Calculated properties

K₂Hg₃Si₂S₈ (C2, no. 5)
functional: r²SCAN+rVV10 shifted to the HSE06 gap
refractive index at 589 nm (along b): 2.21
refractive index at 589 nm (at 38° from a): 2.40
refractive index at 589 nm (at 42° from c): 2.51

CeAc₃O₆ (R3̄, no. 148)
functional: r²SCAN+U
electrons per atom (filled shells, Ac 5f): 0.4
band centre from the valence band top (filled shells, Ac 5f): -4.05 eV
electrons per atom (filled shells, O 2p): 4.7
band centre from the valence band top (filled shells, O 2p): -4.18 eV

Li₂Co₂Rh₂Ga₅ (R3̄m, no. 166)
functional: r²SCAN+DMFT at 600 K with a fixed double counting, paramagnetic
paramagnet's gap by DMFT: 0.0 eV
mass enhancement by DMFT: 1.28
electronic heat capacity coefficient γ by DMFT, per formula unit: 14.8 mJ/(mol K²)
largest instantaneous local moment along one axis by DMFT: 1.40 μB
paramagnet's largest lasting local moment along one axis by DMFT: 0.20 μB

Fe₂Co₃Pd₃ (P4̄m2, no. 115), gold substituting for cobalt (next to 2 Co, 4 Fe and 6 Pd), 1 in 12
functional: BEEF-vdW
density of states within about 0.4 eV of the Fermi level: 0.800 states/eV per atom
spin polarisation near the Fermi level: -63.85 %
net spin moment of the cell: 45.48 μB
largest spin moment on one atom: 3.024 μB

Tm₂In (P6₃/mmc, no. 194)
functional: r2SCAN meta-GGA
interband ε2 (3 eV): 10
interband ε2 (5 eV): 7.9

BaMg2P2 (P-3m1), electrons
functional: HSE06 + SOC
Seebeck coefficient at 900 K (doping 1e+18 per cm³): -665 μV/K
Seebeck coefficient at 900 K (doping 1e+19 per cm³): -468 μV/K
Seebeck coefficient at 900 K (doping 1e+20 per cm³): -273 μV/K
Seebeck coefficient at 900 K (doping 1e+21 per cm³): -106 μV/K

TaCr₂ (Fd3̄m, no. 227)
functional: DFT (PBEsol)
density of states within about 0.2 eV of the Fermi level: 1.010 states/eV per atom
shear modulus (Hill average): 85.77 GPa
Young's modulus (Hill average): 232.0 GPa
elastic constant C11: 361.7 GPa
elastic constant C12: 211.7 GPa
elastic constant C44: 93.81 GPa

SrEuZn₂O₂S₂ (P3m1, no. 156)
functional: r2SCAN meta-GGA
mean Bader charge (Sr): 1.56 e
mean Bader charge (Eu): 1.57 e
mean Bader charge (Zn): 1.01 e
mean Bader charge (O): -1.40 e
mean Bader charge (S): -1.18 e